Task: estimate the r2SCAN+rVV10 result for GaBa2GeN (space group P21/m) (at 600 K).
Answer: third-order force as a percentage of the second-order force for classical thermal displacements 29, percentage share of four-phonon interactions in the scattering of heat-conducting phonons 13 and coherence contribution to lattice thermal conductivity in percent 10

Q: What does r²SCAN give for BaLa2MnS5 (space group I4/mcm) (at 300 K)?
A: The third-order force as a percentage of the second-order force for classical thermal displacements is 18, the percentage share of four-phonon interactions in the scattering of heat-conducting phonons is 10 and the coherence contribution to lattice thermal conductivity in percent is 19.

Q: What does r²SCAN give for BaGe4O9 (space group P321) (at 600 K)?
A: The third-order force as a percentage of the second-order force for classical thermal displacements is 19, the percentage share of four-phonon interactions in the scattering of heat-conducting phonons is 14 and the coherence contribution to lattice thermal conductivity in percent is 35.

Q: What does r2SCAN+U give for TiCrBiO6 (space group P42nm) (at 300 K)?
A: The third-order force as a percentage of the second-order force for classical thermal displacements is 14, the percentage share of four-phonon interactions in the scattering of heat-conducting phonons is 4 and the coherence contribution to lattice thermal conductivity in percent is 4.

Q: What does r2SCAN+U give for CaFeGaO4 (space group Cmcm) (at 600 K)?
A: The third-order force as a percentage of the second-order force for classical thermal displacements is 25, the percentage share of four-phonon interactions in the scattering of heat-conducting phonons is 11 and the coherence contribution to lattice thermal conductivity in percent is 7.

Task: estimate the r²SCAN result for SrAgSe2O6 (space group C2/c) (at 600 K).
Answer: third-order force as a percentage of the second-order force for classical thermal displacements 24, percentage share of four-phonon interactions in the scattering of heat-conducting phonons 29 and coherence contribution to lattice thermal conductivity in percent 33

Task: estimate the r²SCAN result for Sc3AuO6 (space group P-1) (at 600 K).
Answer: third-order force as a percentage of the second-order force for classical thermal displacements 21, percentage share of four-phonon interactions in the scattering of heat-conducting phonons 9 and coherence contribution to lattice thermal conductivity in percent 19

Task: estimate the r2SCAN+rVV10 result for antiperovskite SnSr3O (at 600 K).
Answer: third-order force as a percentage of the second-order force for classical thermal displacements 20, percentage share of four-phonon interactions in the scattering of heat-conducting phonons 20 and coherence contribution to lattice thermal conductivity in percent 10

Task: estimate the r²SCAN result for SnIn2ZnP4 (space group I-42m) (at 300 K).
Answer: third-order force as a percentage of the second-order force for classical thermal displacements 17, percentage share of four-phonon interactions in the scattering of heat-conducting phonons 20 and coherence contribution to lattice thermal conductivity in percent 0.00

Task: estimate the r²SCAN result for CrAlPdO6 (space group P42nm) (at 300 K).
Answer: third-order force as a percentage of the second-order force for classical thermal displacements 12, percentage share of four-phonon interactions in the scattering of heat-conducting phonons 2 and coherence contribution to lattice thermal conductivity in percent 1

Q: What does r2SCAN+U give for MnSc2O4 (space group Fd-3m) (at 600 K)?
A: The third-order force as a percentage of the second-order force for classical thermal displacements is 22, the percentage share of four-phonon interactions in the scattering of heat-conducting phonons is 8 and the coherence contribution to lattice thermal conductivity in percent is 8.

Task: estimate the r2SCAN+U result for VO2 (space group P4/ncc) (at 300 K).
Answer: third-order force as a percentage of the second-order force for classical thermal displacements 16 and percentage share of four-phonon interactions in the scattering of heat-conducting phonons 5

Task: estimate the r2SCAN+U+rVV10 result for SnMn5O12 (space group C2/m) (at 600 K).
Answer: third-order force as a percentage of the second-order force for classical thermal displacements 19 and percentage share of four-phonon interactions in the scattering of heat-conducting phonons 9

Task: estimate the r²SCAN result for AgMgF6 (space group P-1) (at 300 K).
Answer: third-order force as a percentage of the second-order force for classical thermal displacements 22, percentage share of four-phonon interactions in the scattering of heat-conducting phonons 9 and coherence contribution to lattice thermal conductivity in percent 6

Q: What does r²SCAN give for MnCa2As2 (space group Cmc21) (at 300 K)?
A: The third-order force as a percentage of the second-order force for classical thermal displacements is 19, the percentage share of four-phonon interactions in the scattering of heat-conducting phonons is 5 and the coherence contribution to lattice thermal conductivity in percent is 4.

Q: What does r²SCAN give for MgO2 (space group Pa-3) (at 300 K)?
A: The third-order force as a percentage of the second-order force for classical thermal displacements is 19, the percentage share of four-phonon interactions in the scattering of heat-conducting phonons is 7 and the coherence contribution to lattice thermal conductivity in percent is 2.